Compound, Symmetry, Method, Magnetic moment [μB per formula unit]
At₄Ba₄ClN, "I222, orthorhombic", r2SCAN+rVV10, 0.00